Calculated properties

crystal & space group & case & method & result \\
\hline
alpha-quartz SiO2 & P3221 & Zr on Si's site next to interstitial K & r²SCAN & metastable E(+/0) - E$_{VBM}$ 5.64 eV \\
Tl$_{3}$Ce$_{3}$ZrSe$_{8}$ & R$\bar{3}$m & - & r²SCAN+rVV10 & conduction-band effective mass 1.00 m0 \\